Calculated properties

We ran r2SCAN on SrN2 (C2/c) and found that its wavenumber of the lowest-lying optical phonon at the Brillouin zone centre (negative if imaginary) is 116.1 cm-1.

When AlSnTe3 (P-31m) (+1% biaxial strain in the (0001) plane) is calculated with r2SCAN+rVV10, the wavenumber of the lowest-lying optical phonon at the Brillouin zone centre (negative if imaginary) is 33.14 cm-1.

We ran PET-OMat-S (machine-learned potential) on NiAg7 (Fm-3m) and found that its wavenumber of the lowest-lying optical phonon at the Brillouin zone centre (negative if imaginary) is 50.06 cm-1.

We ran PBEsol on VRuNiAu (Pmmm) and found that its wavenumber of the lowest-lying optical phonon at the Brillouin zone centre (negative if imaginary) is -65.98 cm-1.

We ran rigid-ion Morse (force field) on MnNiO2 (Cmmm) (at 12 GPa) and found that its wavenumber of the lowest-lying optical phonon at the Brillouin zone centre (negative if imaginary) is 162.3 cm-1.

When NaAgAl2S4 (I-4) (+2% (001) biaxial strain, out-of-plane dimension fixed) is calculated with HSE06, the wavenumber of the lowest-lying optical phonon at the Brillouin zone centre (negative if imaginary) is 57.71 cm-1.

We ran PET-OMat-S (machine-learned potential) on KAgSe (Cmcm) and found that its wavenumber of the lowest-lying optical phonon at the Brillouin zone centre (negative if imaginary) is 40.47 cm-1.

We ran r2SCAN on MgSn4Se5 (R-3m) (-1% (0001) biaxial strain) and found that its wavenumber of the lowest-lying optical phonon at the Brillouin zone centre (negative if imaginary) is 26.09 cm-1.

When LiLa2FeO6 (R-3) is calculated with PBEsol (remark: not the ground state), the wavenumber of the lowest-lying optical phonon at the Brillouin zone centre (negative if imaginary) is 56.01 cm-1.

When ScAl4As5 (I-4) (using the GaAl4As5 cell parameters) is calculated with r2SCAN, the wavenumber of the lowest-lying optical phonon at the Brillouin zone centre (negative if imaginary) is 93.13 cm-1, the average electronic part of the relative permittivity is 8.422, the directionally averaged long-wavelength refractive index is 2.902 and the ne − no is -0.001.

When Zr6CN5 (P4/mmm) is calculated with SevenNet-l3i5 (machine-learned potential), the wavenumber of the lowest-lying optical phonon at the Brillouin zone centre (negative if imaginary) is 84.36 cm-1.

We ran MACE-MPA-0 (machine-learned potential) on Sc4GeSe2O (P2/m) and found that its wavenumber of the lowest-lying optical phonon at the Brillouin zone centre (negative if imaginary) is 81.12 cm-1.

We ran MACE-MPA-0 (machine-learned potential) on Hg2Zn3Se4Te (R3m) (at 2 GPa) and found that its wavenumber of the lowest-lying optical phonon at the Brillouin zone centre (negative if imaginary) is 14.60 cm-1.

We ran PBEsol on HfAu (P4/nmm) and found that its wavenumber of the lowest-lying optical phonon at the Brillouin zone centre (negative if imaginary) is 97.40 cm-1.

When BaPdZn2Si (I4mm) (applied [110]–[001] shear of +1.5%) is calculated with HSE06, the wavenumber of the lowest-lying optical phonon at the Brillouin zone centre (negative if imaginary) is 83.32 cm-1.

When NaFeAs2O6 (R3) is calculated with PET-OMat-S (machine-learned potential) (remark: not the ground state), the wavenumber of the lowest-lying optical phonon at the Brillouin zone centre (negative if imaginary) is 131.7 cm-1.

We ran PBEsol on NaAgCaSnS4 (I-4) and found that its wavenumber of the lowest-lying optical phonon at the Brillouin zone centre (negative if imaginary) is 46.94 cm-1, its average electronic part of the relative permittivity is 5.181, its directionally averaged long-wavelength refractive index is 2.276 and its ne − no is 0.098.

We ran SevenNet-0 (machine-learned potential) on CaY2InO (P4/mmm) and found that its wavenumber of the lowest-lying optical phonon at the Brillouin zone centre (negative if imaginary) is -54.91 cm-1.

When AgCuSb (F-43m) (-1.5% (001) biaxial strain) is calculated with HSE06, the wavenumber of the lowest-lying optical phonon at the Brillouin zone centre (negative if imaginary) is 95.65 cm-1.

We ran MACE-MPA-0 (machine-learned potential) on Y2TeH4 (R-3m) (using the La2TeH4 cell parameters) and found that its wavenumber of the lowest-lying optical phonon at the Brillouin zone centre (negative if imaginary) is 56.65 cm-1.

When omega-phase Ti (+1.2% [1-100] uniaxial strain) is calculated with GFN1-xTB (tight binding), the wavenumber of the lowest-lying optical phonon at the Brillouin zone centre (negative if imaginary) is -46.95 cm-1.

When SrCaNI (P-3m1) (-0.5% (0001) biaxial strain) is calculated with r2SCAN, the wavenumber of the lowest-lying optical phonon at the Brillouin zone centre (negative if imaginary) is 49.34 cm-1, the average electronic part of the relative permittivity is 5.117, the directionally averaged long-wavelength refractive index is 2.262 and the ne − no is 0.009.

When ZrGeO4 (I41/a) (-1.6% (100) biaxial strain) is calculated with r2SCAN, the wavenumber of the lowest-lying optical phonon at the Brillouin zone centre (negative if imaginary) is 171.3 cm-1.

When Zn2Al (Cmmm) (using the Ag2Al cell parameters) is calculated with PBEsol, the wavenumber of the lowest-lying optical phonon at the Brillouin zone centre (negative if imaginary) is 42.23 cm-1.